Simulation summary

When NbCoRh (Cmcm) is calculated with r2SCAN, the relative change in magnetic moment per unit volumetric strain, (dM/M)/(dV/V) is 5.21 and the bulk modulus (K) is 209 GPa.